GaKS$_3$ (#36) by DFT (PBEsol) => volume 24.5 A^3/atom
SSeZr$_3$ (#63) by r2SCAN+rVV10 => volume 20.5 A^3/atom
Au$_7$Cs$_3$ (#65) by r2SCAN+rVV10 => volume 28.2 A^3/atom
Al$_2$CoTi (#123) by DFT (PBEsol) => volume 13.7 A^3/atom